Computed values

crystal, space group, functional, remark, result
CrFe₂Ru, "P4/mmm, No. 123", revTPSS, doubtful, unit cell volume 46.48 Å³; number of formula units Z 1; volume per atom 11.62 Å³
H₂Li₂OSe, "Pm, No. 6", PBE+D3(BJ), -, unit cell volume 70.73 Å³; number of formula units Z 1; volume per atom 11.79 Å³
Cd₂SeTe, "P3m1, No. 156", PBEsol, -, conventional cell volume 124.4 Å³; number of formula units Z 1
AgGaMg₂S₃Se, "Cm, No. 8", r²SCAN, -, volume of the conventional unit cell 365.8 Å³; number of atoms in the cell 16
Ag₃In₄, "I4/mmm, No. 139", PET-OMat-S (machine-learned potential), -, unit cell volume (Z = 2) 307.8 Å³; volume per atom 21.99 Å³
Se₂Si, "Ibam, No. 72", PBE+D3(BJ), -, volume of the conventional unit cell 322.0 Å³; number of formula units Z 4
GaHfSbO6, P21/c, r2SCAN+rVV10, -, cell volume V (72 atoms) 772.6 Å³; volume per atom 10.73 Å³
Ba5AuBi2, I4/mcm, PBE, -, cell volume 1365 Å³; number of formula units Z 4
B₂CTi₂, "Cmcm, No. 63", r²SCAN, -, unit cell volume 175.8 Å³; number of formula units Z 4
Au₂Pd₇, "P3̄1m, No. 162", PBEsol, -, volume of the conventional unit cell 135.6 Å³; number of atoms in the cell 9
Cu₃Mn₂Ni₃, "P4̄m2, No. 115", MACE-MPA-0 (machine-learned potential), -, cell volume V 96.50 Å³; number of formula units Z 1
Co₃Mn₃Sn₂, "P4mm, No. 99", PET-OMat-S (machine-learned potential), not the ground state, unit-cell volume (8 atoms) 112.3 Å³
chalcopyrite AgAlTe₂, -, r2SCANh, -, cell volume V (Z = 4) 490.1 Å³
AsGa₄In₂P₅, "Cm, No. 8", r²SCAN, -, unit cell volume (Z = 2) 537.1 Å³
Ga₂In₂SSe₃, "Pm, No. 6", HSE06+D3, -, unit cell volume 215.0 Å³; number of formula units Z 1
MnO₂, "I4₁/amd, No. 141", PBEsol, not the ground state, cell volume V (Z = 4) 122.5 Å³
Ga₂PSb, "P4̄m2, No. 115", LDA, -, cell volume V 94.57 Å³; number of formula units Z 1; volume per atom 23.64 Å³
WIr2, C2/m, r²SCAN, -, unit cell volume (24 atoms) 350.2 Å³
Li₂NaRh₃Te₆, "R3̄, No. 148", PBEsol, -, "cell volume V (hexagonal axes, 36 atoms) 813.8 Å³"
Ru₄Si₃V, "Im3̄m, No. 229", r²SCAN, -, unit cell volume (Z = 2) 200.6 Å³
Hf2Pb, I4/mmm, HSE06, -, unit cell volume 134.9 Å³; number of atoms in the cell 6; volume per atom 22.49 Å³
CsCl-type MgRh, -, r²SCAN, -, unit cell volume (Z = 1) 29.62 Å³
ZrTeO4, Cmmm, PBEsol, -, unit cell volume (Z = 2) 162.3 Å³
LuNbO₄, "Cmmm, No. 65", SCAN, -, volume of the unit cell 152.8 Å³; number of formula units Z 2
Al₂ScSi₂, "P3̄m1, No. 164", SevenNet-l3i5 (machine-learned potential), -, unit-cell volume (5 atoms) 93.36 Å³
antifluorite Rb2S, Fm-3m, PW91, -, cell volume 474.5 Å³; number of formula units Z 4
wurtzite GeSi, "P6₃mc, No. 186", revPBE, -, unit cell volume 89.70 Å³; number of atoms in the cell 4
MnFe2Co3, P4/mmm, HSE03, -, cell volume (6 atoms) 71.80 Å³; volume per atom 11.97 Å³
Sr3Pb, I-42m, r2SCAN+rVV10, -, cell volume (32 atoms) 1378 Å³; volume per atom 43.06 Å³
BeNiO2, P3m1, r2SCAN+U, -, unit cell volume (4 atoms) 33.48 Å³
CaCsP, "P4/nmm, No. 129", LAK, -, volume of the unit cell 210.1 Å³; number of atoms in the cell 6
wurtzite CoO, P63mc, r²SCAN, -, unit-cell volume 46.08 Å³; number of formula units Z 2